Within r²SCAN, CuAsO3 in R-3 is found to have an absorption cross section per particle volume (C_abs/V) for a small sphere immersed in water, 400 to 700 nm of 13 μm²/μm³ and an absorption cross section per particle volume (C_abs/V) for a small sphere immersed in water, 700 to 1350 nm of 4.9 μm²/μm³.
La2Pd2Pt6P in Amm2 was studied in r²SCAN, where its absorption cross section per particle volume (C_abs/V) for a small sphere immersed in water, 400 to 700 nm equals 15 μm²/μm³ and its absorption cross section per particle volume (C_abs/V) for a small sphere immersed in water, 700 to 1350 nm equals 4.2 μm²/μm³.
Within r²SCAN, La4Pt3Ga in Pmm2 is found to have an absorption cross section per particle volume (C_abs/V) for a small sphere immersed in water, 400 to 700 nm of 19 μm²/μm³ and an absorption cross section per particle volume (C_abs/V) for a small sphere immersed in water, 700 to 1350 nm of 7.0 μm²/μm³.
Within r²SCAN+rVV10, SrCdBi2 in I4/mmm is found to have an absorption cross section per particle volume (C_abs/V) for a small sphere immersed in water, 400 to 700 nm of 10 μm²/μm³ and an absorption cross section per particle volume (C_abs/V) for a small sphere immersed in water, 700 to 1350 nm of 9.3 μm²/μm³.
Within r²SCAN, RhPt2Zn in P4/mmm is found to have an absorption cross section per particle volume (C_abs/V) for a small sphere immersed in water, 400 to 700 nm of 13 μm²/μm³ and an absorption cross section per particle volume (C_abs/V) for a small sphere immersed in water, 700 to 1350 nm of 3.6 μm²/μm³.
Within r²SCAN, Cu3Al in I4/mmm is found to have an absorption cross section per particle volume (C_abs/V) for a small sphere immersed in water, 400 to 700 nm of 23 μm²/μm³ and an absorption cross section per particle volume (C_abs/V) for a small sphere immersed in water, 700 to 1350 nm of 1.2 μm²/μm³.
Ti2MoNi in P4/mmm was studied in r²SCAN, where its absorption cross section per particle volume (C_abs/V) for a small sphere immersed in water, 400 to 700 nm equals 10 μm²/μm³ and its absorption cross section per particle volume (C_abs/V) for a small sphere immersed in water, 700 to 1350 nm equals 4.0 μm²/μm³.
Within r²SCAN, YPdCuGe2 in I-4m2 is found to have an absorption cross section per particle volume (C_abs/V) for a small sphere immersed in water, 400 to 700 nm of 19 μm²/μm³ and an absorption cross section per particle volume (C_abs/V) for a small sphere immersed in water, 700 to 1350 nm of 7.6 μm²/μm³.
Within r²SCAN, Ca2IrGa6 in C2/m is found to have an absorption cross section per particle volume (C_abs/V) for a small sphere immersed in water, 400 to 700 nm of 13 μm²/μm³ and an absorption cross section per particle volume (C_abs/V) for a small sphere immersed in water, 700 to 1350 nm of 3.7 μm²/μm³.
ErIrSi in Pnma was studied in r²SCAN, where its absorption cross section per particle volume (C_abs/V) for a small sphere immersed in water, 400 to 700 nm equals 12 μm²/μm³ and its absorption cross section per particle volume (C_abs/V) for a small sphere immersed in water, 700 to 1350 nm equals 5.4 μm²/μm³.
C15 YFe2 was studied in r²SCAN, where its absorption cross section per particle volume (C_abs/V) for a small sphere immersed in water, 400 to 700 nm equals 16 μm²/μm³ and its absorption cross section per particle volume (C_abs/V) for a small sphere immersed in water, 700 to 1350 nm equals 4.6 μm²/μm³.
Within r²SCAN, Mn2Fe3Ga3 in Pmmm is found to have an absorption cross section per particle volume (C_abs/V) for a small sphere immersed in water, 400 to 700 nm of 17 μm²/μm³ and an absorption cross section per particle volume (C_abs/V) for a small sphere immersed in water, 700 to 1350 nm of 5.7 μm²/μm³.
Within r²SCAN, ordered AgIn0.25Ga0.75 in Imm2 is found to have an absorption cross section per particle volume (C_abs/V) for a small sphere immersed in water, 400 to 700 nm of 9.5 μm²/μm³ and an absorption cross section per particle volume (C_abs/V) for a small sphere immersed in water, 700 to 1350 nm of 2.3 μm²/μm³.
Nb3V8Sn in P3m1 was studied in r²SCAN, where its absorption cross section per particle volume (C_abs/V) for a small sphere immersed in water, 400 to 700 nm equals 10 μm²/μm³ and its absorption cross section per particle volume (C_abs/V) for a small sphere immersed in water, 700 to 1350 nm equals 3.6 μm²/μm³.
Within r²SCAN, Y2HfN3 in P-3m1 is found to have an absorption cross section per particle volume (C_abs/V) for a small sphere immersed in water, 400 to 700 nm of 15 μm²/μm³ and an absorption cross section per particle volume (C_abs/V) for a small sphere immersed in water, 700 to 1350 nm of 30 μm²/μm³.
Sr3Cu8Zn3 in Immm was studied in r²SCAN, where its absorption cross section per particle volume (C_abs/V) for a small sphere immersed in water, 400 to 700 nm equals 29 μm²/μm³ and its absorption cross section per particle volume (C_abs/V) for a small sphere immersed in water, 700 to 1350 nm equals 3.9 μm²/μm³.